crystal, functional, mean free path of electrons at 300 K [nm], phonon-limited resistivity at 300 K [μΩ cm], "resistivity at 300 K of a square wire 8 nm wide in r2SCAN, with any correction for spin-orbit coupling [μΩ cm]", "Drude lifetime of the electrons at 300 K in r2SCAN, with any correction for spin-orbit coupling [fs]", "ratio of the highest to the lowest resistivity by direction in r2SCAN, with any correction for spin-orbit coupling", "phonon-limited resistivity at 300 K along the best direction in r2SCAN, with any correction for spin-orbit coupling [μΩ cm]"
FeB-type HfSi, "the Boltzmann equation for a metal (on r2SCAN's electron-phonon coupling, with PBEsol's spin-orbit correction)", 18.2, 24.23, 63.6, 35.0, 1.28, 21.61